{"formula": "NaNbS2", "sg": "P63/mmc", "xc": "r2SCAN", "E_g (r2SCAN, no SOC) [eV]": 0.79}
{"formula": "Ca2GeS4", "sg": "Ama2", "xc": "r2SCAN", "E_g (r2SCAN, no SOC) [eV]": 2.90}
{"formula": "K4As2O7", "sg": "C2/c, no. 15", "xc": "r2SCAN", "E_g (r2SCAN, no SOC) [eV]": 4.31}
{"formula": "YIn2AlS6", "sg": "C2/c, no. 15", "xc": "r2SCAN", "E_g (r2SCAN, no SOC) [eV]": 2.15}
{"formula": "C13H11N3OS", "sg": "P-1, no. 2", "xc": "r2SCAN", "E_g (r2SCAN, no SOC) [eV]": 2.99}
{"formula": "C5H10Cl4N3O2P3", "sg": "P-1", "xc": "r2SCAN", "E_g (r2SCAN, no SOC) [eV]": 4.71}
{"formula": "YTiTaO6 (yttrium titanium tantalate)", "sg": "P-31c, no. 163", "xc": "r2SCAN", "E_g (r2SCAN, no SOC) [eV]": 3.86}
{"formula": "Tl3PO4", "sg": "P63", "xc": "r2SCAN", "E_g (r2SCAN, no SOC) [eV]": 2.97}
{"formula": "Ga2Se5", "sg": "I4/m, no. 87", "xc": "r2SCAN", "E_g (r2SCAN, no SOC) [eV]": 1.89}
{"formula": "C12H16N2O3", "sg": "P-1", "xc": "r2SCAN", "E_g (r2SCAN, no SOC) [eV]": 4.65}
{"formula": "RaHgO2", "sg": "R-3m, no. 166", "xc": "r2SCAN", "E_g (r2SCAN, no SOC) [eV]": 2.60}
{"formula": "CsHS2O6F2", "sg": "C2/c, no. 15", "xc": "r2SCAN", "E_g (r2SCAN, no SOC) [eV]": 6.64}
{"formula": "K3Al2Sb3", "sg": "Cmcm, no. 63", "xc": "r2SCAN", "E_g (r2SCAN, no SOC) [eV]": 0.83}
{"formula": "Ba2SrSb2", "sg": "P2_1/c, no. 14", "xc": "r2SCAN", "E_g (r2SCAN, no SOC) [eV]": 1.51}
{"formula": "LiSrScF6", "sg": "P-31c, no. 163", "xc": "r2SCAN", "E_g (r2SCAN, no SOC) [eV]": 7.99}
{"formula": "BaCO3 (barium carbonate)", "sg": "R3m, no. 160", "xc": "r2SCAN", "E_g (r2SCAN, no SOC) [eV]": 5.21}
{"formula": "PbSe2O5 (lead diselenite)", "sg": "P2_1/c, no. 14", "xc": "r2SCAN", "E_g (r2SCAN, no SOC) [eV]": 3.68}
{"formula": "Mg2SiO4", "sg": "P-3m1", "xc": "r2SCAN", "E_g (r2SCAN, no SOC) [eV]": 5.62, "experimental value": "Mg2SiO4 (forsterite, Pnma): band gap 8.7 eV (300 K, normal-incidence specular reflectance)"}
{"formula": "BaGaSnH", "sg": "P3m1, no. 156", "xc": "r2SCAN", "E_g (r2SCAN, no SOC) [eV]": 0.55}
{"formula": "C14H16O", "sg": "P-1", "xc": "r2SCAN", "E_g (r2SCAN, no SOC) [eV]": 3.21}
{"formula": "BiMgO(PO4)", "sg": "P2_1/c, no. 14", "xc": "r2SCAN", "E_g (r2SCAN, no SOC) [eV]": 4.54}
{"formula": "Na7Y2(P3O10)(P2O7)2", "sg": "P2/c, no. 13", "xc": "r2SCAN", "E_g (r2SCAN, no SOC) [eV]": 5.66}
{"formula": "RbLiSnSe2", "sg": "C2/m, no. 12", "xc": "r2SCAN", "E_g (r2SCAN, no SOC) [eV]": 1.49}
{"formula": "Mg3AsP", "sg": "P2_1/m, no. 11", "xc": "r2SCAN", "E_g (r2SCAN, no SOC) [eV]": 1.87}